{"formula": "Sr2ZnSbO6", "sg": "I4/m", "xc": "DFT (r2SCAN)", "mass density [g/cm3]": 6.00}
{"formula": "C2H6KN4O4P", "sg": "Fdd2, no. 43", "case": "(110) slab, H-terminated, with O, N, C (out of CH2), 2 H (out of CH2), H, ON, OH2, 2 N and O beneath", "xc": "r2SCAN+rVV10", "calculated surface bandgap E_g [eV]": 5.35}
{"formula": "Co4RhTa", "sg": "F-43m, no. 216", "xc": "hybrid DFT (HSE06)", "electronic DOS in a window of about ±0.2 eV centered on the Fermi energy [states/eV per atom]": 0.514, "spin polarization around the Fermi energy [%]": -41.82, "max. atomic spin moment m_s [μB]": 2.083}
{"formula": "Pb3ZrTi2O9", "sg": "Cm", "case": "electrons", "xc": "HSE06 + SOC", "maximum PF/τ at 300 K [×10¹⁰ W/(m K² s)]": 14, "maximum PF/τ at 600 K [×10¹⁰ W/(m K² s)]": 32, "maximum PF/τ at 900 K [×10¹⁰ W/(m K² s)]": 47}
{"formula": "Ge2Se3", "sg": "R-3m, no. 166", "xc": "r2SCAN+rVV10", "real part of the relative permittivity at 633 nm": 12, "imaginary permittivity ε″ at 633 nm": 8.8}
{"formula": "ZnScRbBr6", "sg": "P312, no. 149", "xc": "DFT-PBEsol", "G_H [GPa]": 6.07, "Hill-averaged Young's modulus [GPa]": 16.09, "elastic stiffness coefficient c11 [GPa]": 32.24, "elastic stiffness coefficient c12 [GPa]": 14.62, "elastic stiffness coefficient c13 [GPa]": 10.64}
{"formula": "Cu3Ni4Co", "sg": "P2/m, no. 10", "case": "-1% biaxial strain in the (001) plane", "xc": "WC", "net magnetization [μB/atom]": 0.41}
{"formula": "Pt2TiSc", "sg": "Pmma, no. 51", "xc": "DFT (r2SCAN)", "average Sc Bader charge [e]": 1.61, "average Ti Bader charge [e]": 1.53, "average Pt Bader charge [e]": -1.57}
{"formula": "cubic AgCl(110)/monoclinic LaTaO4(100) stack", "xc": "r2SCAN+rVV10 with HSE06 band edges", "valence band offset ΔE_v (positive if lower in LaTaO4) [eV]": 1.60, "conduction band offset ΔE_c (positive if lower in LaTaO4) [eV]": -1.04}
{"formula": "Cr4NbC3", "sg": "R-3m, no. 166", "xc": "DFT (r2SCAN)", "max. atomic moment [μB]": 2.07, "saturation magnetisation μ_0M_s [T]": 0.00, "abs((N_↑ − N_↓)/(N_↑ + N_↓)) at E_F [%]": 0.00}
{"formula": "HgCuSCl", "sg": "Pmma, no. 51", "xc": "r2SCAN+rVV10", "exfoliation energy E_exf with the layer frozen at its bulk geometry [meV/Å²]": 50.6, "stacking period per layer in the parent crystal [Å]": 8.88, "closest atomic contact between neighboring layers [Å]": 2.93}
{"formula": "AlGa2Au4Sr", "sg": "R-3m, no. 166", "xc": "DFT (r2SCAN)", "4d-projected local density of states at the Fermi level per eV per strontium atom": 0.38, "5d-projected local density of states at the Fermi level per eV per gold atom": 0.073, "4s-projected local density of states at the Fermi level per eV per gallium atom": 0.092, "4p-projected local density of states at the Fermi level per eV per gallium atom": 0.30, "3p-projected local density of states at the Fermi level per eV per aluminum atom": 0.29}
{"formula": "Pd4Mg7La3", "sg": "C2/m, no. 12", "xc": "DFT (r2SCAN)", "5d-projected local density of states at the Fermi level per eV per lanthanum atom": 1.20, "4f-projected local density of states at the Fermi level per eV per lanthanum atom": 0.12, "4d-projected local density of states at the Fermi level per eV per palladium atom": 0.13}
{"formula": "RhSc3B2", "sg": "Cm, no. 8", "xc": "DFT (r2SCAN)", "remark": "the magnetic order is undecided", "max. atomic moment [μB]": 0.67, "saturation magnetisation μ_0M_s [T]": 0.09, "abs((N_↑ − N_↓)/(N_↑ + N_↓)) at E_F [%]": 8, "E(lowest non-FM order) − E(FM) [meV per magnetic atom]": 0.0}
{"formula": "Zr7ScPb8", "sg": "Cm", "xc": "optB86b-vdW", "electronic DOS in a window of about ±0.4 eV centered on the Fermi energy [states/eV per atom]": 0.487}
{"formula": "Al5Pd2Ca", "sg": "Immm, no. 71", "xc": "DFT (r2SCAN)", "elastic shear modulus [GPa]": 43.9, "modulus of elasticity in tension [GPa]": 113, "Poisson's ratio": 0.29, "mass density [g/cm3]": 4.43, "bulk modulus B [GPa]": 88.6, "universal anisotropy index A^U": 0.14}
{"formula": "Hf2La3N6", "sg": "I4/mmm, no. 139", "xc": "DFT (r2SCAN)", "ω_p [eV]": 2.07, "root-mean-square Fermi velocity [×10⁵ m/s]": 3.24, "ρ·λ [×10⁻¹⁶ Ω m²]": 41.9, "ħω_p,min [eV]": 0.27, "Drude plasma energy (maximum over directions) [eV]": 2.53, "product of resistivity and electron mean free path along the most favourable axis [×10⁻¹⁶ Ω m²]": 28.2}
{"formula": "W4MgO12", "sg": "P1, no. 1", "xc": "r2SCAN+U", "hole effective mass at 10° from the c axis [m_e]": 0.74, "effective hole mass 11° away from the [110] direction [m_e]": 1.1}
{"formula": "CrSiO2", "sg": "P2/c", "xc": "r2SCAN+U", "46 component of the elastic stiffness tensor in Voigt notation [GPa]": -6.2}
{"formula": "Al7Cu2Co", "sg": "P4/mnc, no. 128", "xc": "DFT (r2SCAN)", "volume per atom [Å³/atom]": 14.3}
{"formula": "Ti4MgN5", "sg": "Immm, no. 71", "case": "start: PBEsol", "xc": "G0W0 from PBEsol", "electron lifetime at 2 eV (G0W0 on PBEsol) [fs]": 2.79, "inelastic mean free path λ for electrons at 2 eV from one-shot GW with a PBEsol starting point [nm]": 0.5, "hole lifetime at 2 eV (G0W0 on PBEsol) [fs]": 10.7, "hot-hole inelastic scattering length at 2 eV by G0W0 starting from PBEsol [nm]": 4.1, "inelastic mean free path λ for electrons at 5 eV from one-shot GW with a PBEsol starting point [nm]": 0.3}
{"formula": "VMg30BiO32", "sg": "P4/mmm, no. 123", "xc": "r2SCAN+U", "absolute value of the nuclear quadrupole coupling constant of vanadium [MHz]": 1.94, "highest pure quadrupole resonance frequency of vanadium [MHz]": 0.416}
{"formula": "WYB4", "sg": "Pbam, no. 55", "xc": "DFT (r2SCAN)", "formation energy [eV atom⁻¹]": -0.64}
{"formula": "Au2BaP", "sg": "I-4m2, no. 119", "xc": "r2SCAN+rVV10", "principal EFG component V_zz at the Ba site [×10²¹ V/m²]": -1.78, "η_Q(Ba)": 0.00, "absolute value of the nuclear quadrupole coupling constant of barium [MHz]": 10.2, "highest pure quadrupole resonance frequency of barium [MHz]": 5.09}
{"formula": "C16H10Fe4O12S4", "sg": "P-1, no. 2", "xc": "r2SCAN+rVV10", "2p orbital population per O atom (occupied states)": 4.4, "occupied O 2p band center relative to the valence band maximum [eV]": -6.32, "3p orbital population per S atom (occupied states)": 4.1, "occupied S 3p band center relative to the valence band maximum [eV]": -3.00}
{"formula": "TiMnCaN3", "sg": "C2/m, no. 12", "xc": "DFT (r2SCAN)", "max. atomic moment [μB]": 2.79, "saturation magnetisation μ_0M_s [T]": 0.00, "E(lowest non-FM order) − E(FM) [meV per magnetic atom]": -244}
{"formula": "HgMg2O3", "sg": "P2/m, no. 10", "xc": "DFT (r2SCAN)", "average distance from the Hg site to its 6 nearest neighbors [Å]": 2.330}
{"formula": "Au5Sr4Ge2", "sg": "P2/m, no. 10", "xc": "DFT (r2SCAN)", "small-sphere absorption in water over the 400–700 nm range [μm²/μm³]": 22, "small-sphere absorption in water over the 700–1350 nm range [μm²/μm³]": 9.6}
{"formula": "GaRhNiTi", "sg": "F-43m, no. 216", "xc": "DFT (r2SCAN)", "ω_p [eV]": 0.69, "root-mean-square Fermi velocity [×10⁵ m/s]": 1.44, "ρ·λ [×10⁻¹⁶ Ω m²]": 176}
{"formula": "MgSr3Ge2O8", "sg": "C2/c, no. 15", "xc": "DFT (r2SCAN)", "highest lattice vibrational frequency [cm^-1]": 858, "frequency of the uppermost LO branch as q → 0 [cm^-1]": 858, "average phonon frequency ⟨ω⟩ [cm^-1]": 331, "Debye characteristic temperature from the first moment of the phonon spectrum [K]": 635, "largest gap in the phonon spectrum [cm^-1]": 211, "E_ZPE [meV per atom]": 61.6}
{"formula": "Ti2AgLa5O7S5", "sg": "Pnma, no. 62", "xc": "DFT (r2SCAN)", "formation energy relative to the convex hull [meV per atom]": 0.0, "crystal binding energy relative to isolated atoms [eV atom⁻¹]": 6.31, "mass density [g/cm3]": 5.42}
{"formula": "Fr2Li2SiO4", "sg": "P-1", "xc": "r2SCAN shifted to the HSE06 gap", "principal refractive index at 589 nm (50° from b)": 1.74, "index of refraction at 589 nm along a principal axis tilted 20° from a": 1.76, "principal refractive index at 589 nm (41° from b)": 1.77}